Simulation summary

Calculations on Rb2KIrF6 (space group C2/m) with r2SCAN yield an occupation n_4p per Rb atom of 6.0, a normalized first moment of the occupied Rb 4p projected density of states about the VBM of -10.55 eV, an occupation n_3p per K atom of 6.0, a normalized first moment of the occupied K 3p projected density of states about the VBM of -12.79 eV, an occupation n_5d per Ir atom of 7.0 and a normalized first moment of the occupied Ir 5d projected density of states about the VBM of -1.76 eV. With r²SCAN+rVV10 with HSE06 band edges, we obtain for Pnnm CaBr2(010) on P63/mmc MoSe2(0001) a valence band step from the substrate to the film of -2.54 eV and a conduction band step from the substrate to the film of 1.94 eV. With r2SCAN, we obtain for Co5Fe6WY (space group Imm2, orthorhombic) an electronic density of states N(EF) with SO coupling of 0.65 per eV per atom and a SOC-corrected cohesive energy of 4.78 eV/atom. Calculations on Ag4ScY (space group Cmmm, orthorhombic) with r2SCAN yield a ⟨ε2^inter⟩ (800–2500 nm) of 16. Calculations on Sn2CoI6 (space group C2/m, monoclinic) with r²SCAN+rVV10 yield an average volume per atom of 38 Å3/atom. Calculations on ScAl3N4 (space group P3m1) with r2SCAN yield a wavenumber of the lowest-lying optical phonon at the Brillouin zone centre (negative if imaginary) of 120.8 1/cm, a lattice thermal conductivity (κxx + κyy + κzz)/3 at 300 K of 95.86 W/m·K, an in-plane (⊥ c) lattice thermal conductivity at 300 K of 122.3 W/m·K, a κL along the c axis at 300 K of 42.96 W/m·K and a direction-averaged lattice contribution to the thermal conductivity at 300 K with every element isotopically pure of 95.94 W/m·K. With r²SCAN + SOC, we obtain for negative charge carriers (e⁻) in In4Ba5Te4S7 (space group Imm2, orthorhombic) a thermoelectric power at 600 K and a carrier density of 1e+18 cm⁻³ of -434 μV K⁻¹, a thermoelectric power at 600 K and a carrier density of 1e+19 cm⁻³ of -245 μV K⁻¹ and a thermoelectric power at 600 K and a carrier density of 1e+20 cm⁻³ of -115 μV K⁻¹. Calculations on NaFe2I2Br6 (space group P-1) with r²SCAN+U+rVV10 yield a hull distance of 135 meV/atom, a ρ_calc of 3.60 g/cm^3 and a spin-orbit-corrected formation energy per atom of -0.664 eV/atom. Calculations on KZr2(PO4)3 (space group R-3c) with r2SCAN yield a G of 49.0 GPa, a Young's modulus of elasticity of 130 GPa, a Poisson coefficient of 0.32, a ρ_calc of 3.15 g/cm^3, a K of 123 GPa and an A^U of 0.62. When it is measured, the density is 3.23 g/cm³ (single crystal, directly measured density). With r2SCAN, we obtain for B2Al3P2As3 (space group R3m, rhombohedral) an enthalpy of formation of -0.3 eV/atom. With PBEsol, we obtain for CeCuGe (space group P63/mmc) (+1.6% biaxial strain in the (0001) plane, other dimensions held) a wavenumber of the lowest-lying optical phonon at the Brillouin zone centre (negative if imaginary) of 57.96 1/cm. With BEEF-vdW, we obtain for Tl3WO3F3 (space group R3) (at 2 GPa) a harmonic average of the effective mass of holes over crystal directions of 2.622 m_e. With r2SCAN, we obtain for Zr3InN5 (space group Pm, monoclinic) a ρ_calc of 5.81 g/cm^3, a signed distance to the hull of all other phases (positive above) of 142 meV/atom and a cohesive energy per atom of 6.11 eV/atom. Calculations on IrPd2In3 (space group Cmmm) with r2SCAN yield an average atomic basin volume of iridium from Bader analysis of 20.9 Å3, an average atomic basin volume of palladium from Bader analysis of 18.2 Å3 and an average atomic basin volume of indium from Bader analysis of 15.4 Å3. With r2SCAN, we obtain for AlInCu2Se2S2 (space group P1, triclinic) (remark: signs depend on the cell's orientation) a Pockels coefficient r42 of 1.09 pm/V, a Pockels coefficient r53 of -1.07 pm/V, a Pockels coefficient r23 of 1.05 pm/V, a Pockels coefficient r31 of -0.82 pm/V, a Pockels coefficient r43 of 0.55 pm/V and a Pockels coefficient r22 of 0.54 pm/V. With r2SCAN, we obtain for OsMn (space group Pm-3m, cubic) a magnetic moment of 1.5 μB/atom.